- Cd3HgTl4Cl4 (I-42m): HSE12 cell volume V (24 atoms) 751.0 Å³, volume per atom 31.29 Å³
- low cristobalite (SiO2): PET-MAD-S 1.6+D3(BJ) (machine-learned potential) cell volume V 164.3 Å³, number of atoms in the cell 12
- Hg2Zn8S2Te5Se3 (C2): PET-MAD-S 1.6 (machine-learned potential) cell volume V 1043 Å³, number of atoms in the cell 40
- BaCdS2 (Pnma): DFT (r2SCAN) cell volume V (Z = 4) 437.1 Å³
- SrScAgSSe2 (Cmcm): DFT (r2SCAN) cell volume V (24 atoms) 554.7 Å³
- Ti4GaSb (P4/mcc): DFT (r2SCAN) cell volume V (Z = 2) 215.2 Å³
- La2Zr2O7 (Fd-3m): BEEF-vdW cell volume V 1294 Å³, number of atoms in the cell 88, volume per atom 14.70 Å³
- TaNi (P2_1/m): PET-OMat-S (machine-learned potential) cell volume V 57.43 Å³, number of atoms in the cell 4
- NbAg3 (Pm-3m): DFT-LDA cell volume V (4 atoms) 66.98 Å³
- Pb2InTe2Br (Cmcm): r2SCAN+rVV10 cell volume V (24 atoms) 791.8 Å³, volume per atom 32.99 Å³
- CsBe4Bi3 (P4/mmm): SevenNet-0 (machine-learned potential) cell volume V (8 atoms) 201.6 Å³
- Cu3In3O8 (P2_1/c): r2SCAN+rVV10 cell volume V (28 atoms) 335.2 Å³, volume per atom 11.97 Å³
- SrCaSnO4 (Pmc2_1): rigid-ion Morse (force field) cell volume V 197.4 Å³, number of atoms in the cell 14
- In6Ga2Te7S (Amm2): DFT (PBEsol) cell volume V 937.9 Å³, number of formula units Z 2
- BaAl2Ga2O7 (P6_3/m): DFT (PBEsol) cell volume V (24 atoms) 293.3 Å³, volume per atom 12.22 Å³
- Mo4S6SeTe (Pm): SevenNet-l3i5+D3(BJ) (machine-learned potential) cell volume V 221.7 Å³, number of formula units Z 1, volume per atom 18.48 Å³
- β-Al2TiO5 (Cmcm): hybrid DFT (HSE06) cell volume V (Z = 4) 323.2 Å³
- Sc2In (P6_3/mmc): DFT (PBE) cell volume V 138.6 Å³, number of atoms in the cell 6
- Nb2O5 (C2/m): r2SCAN+D3(BJ) cell volume V (14 atoms) 234.0 Å³, volume per atom 16.71 Å³
- BaCaIrGa (R3m): DFT (r2SCAN) cell volume V (hexagonal axes) 391.7 Å³, number of atoms in the cell 12, volume per atom 32.64 Å³
- L12 Fe3Pt: DFT (PBEsol) cell volume V (4 atoms) 49.50 Å³
- FeSbO4 (P2/c): DFT (r2SCAN) cell volume V (12 atoms) 148.2 Å³, volume per atom 12.35 Å³
- CaZn5 (P6/mmm): DFT (PBE) cell volume V 102.7 Å³, number of atoms in the cell 6
- IrCuIn4 (P4/mmm): OFR2 cell volume V 124.8 Å³, number of atoms in the cell 6, volume per atom 20.80 Å³
- ZrTi3O8 (Pm): PET-MAD-S 1.6 (machine-learned potential) cell volume V 144.9 Å³, number of formula units Z 1
- HfPtZn2 (Fm-3m): DFT (r2SCAN) cell volume V 244.8 Å³, number of atoms in the cell 16, volume per atom 15.30 Å³
- SnZnO2 (P3m1): MACE-MPA-0 (machine-learned potential) (remark: doubtful: it relaxed to a cell whose proportions differ from the given one's by over 8%) cell volume V 207.4 Å³, number of atoms in the cell 12, volume per atom 17.28 Å³
- Fr2MnI2Cl4 (I4/mmm): DFT (r2SCAN) cell volume V (18 atoms) 621.6 Å³
- HfZrTi2O8 (C222): MACE-MPA-0 (machine-learned potential) cell volume V 317.1 Å³, number of formula units Z 2
- HfTiO4 (P21): MACE-MPA-0 (machine-learned potential) cell volume V (12 atoms) 129.7 Å³
- Ti2NbSn (Cmcm): DFT (r2SCAN) cell volume V 287.9 Å³, number of atoms in the cell 16, volume per atom 17.99 Å³
- SrLa2WO7 (P21/c): hybrid DFT (HSE06) cell volume V 627.0 Å³, number of formula units Z 4, volume per atom 14.25 Å³